{"formula": "trigonal ordered In₀.₁₂₅Ga₀.₃₇₅Al₀.₅N", "sg": "P3m1", "xc": "HSE", "conventional cell volume (16 atoms) [Å³]": 181.3, "volume per atom [Å³]": 11.33}
{"formula": "Zn2VO4", "sg": "C2/m", "xc": "HSE", "unit cell volume (14 atoms) [Å³]": 158.8}
{"formula": "tetragonal ScSbS", "sg": "P4/nmm", "xc": "optPBE-vdW", "unit cell volume [Å³]": 133.5, "number of atoms in the cell": 6, "volume per atom [Å³]": 22.26}
{"formula": "orthorhombic Sr₄Ag₃Ga intermetallic", "sg": "Pmm2", "xc": "LDA", "cell volume V [Å³]": 229.6, "number of atoms in the cell": 8}
{"formula": "hexagonal silver germanide Ag₃Ge", "sg": "P6₃/mmc", "xc": "GGA-PBEsol", "unit cell volume [Å³]": 134.2, "number of formula units Z": 2, "volume per atom [Å³]": 16.77}
{"formula": "ScTaO4", "sg": "I-4m2", "xc": "MACE-MPA-0 (machine-learned potential)", "conventional cell volume (Z = 2) [Å³]": 162.2}
{"formula": "monoclinic cobalt platinum nickel silicide CoPtNi₂Si₄", "sg": "Pm", "xc": "GGA-PBEsol", "unit cell volume [Å³]": 99.90, "number of formula units Z": 1}
{"formula": "trigonal titanium mercury oxide Ti₆Hg₂O₃", "sg": "P3̄m1", "xc": "r²SCAN", "cell volume (11 atoms) [Å³]": 149.9}
{"formula": "monoclinic Y₃O₄F", "sg": "C2/c", "xc": "r²SCAN", "unit cell volume [Å³]": 468.8, "number of atoms in the cell": 32}
{"formula": "tetragonal Ta₂AuMg intermetallic", "sg": "P4/mmm", "xc": "rSCAN", "cell volume (4 atoms) [Å³]": 71.94, "volume per atom [Å³]": 17.99}
{"formula": "TaRuRh2", "sg": "Cmcm", "xc": "HSE", "cell volume V [Å³]": 228.3, "number of formula units Z": 4, "volume per atom [Å³]": 14.27}
{"formula": "monoclinic barium nickel arsenide Ba₃Ni₃As₄", "sg": "C2/c", "xc": "r²SCAN", "volume of the unit cell [Å³]": 1971, "number of atoms in the cell": 80, "volume per atom [Å³]": 24.64}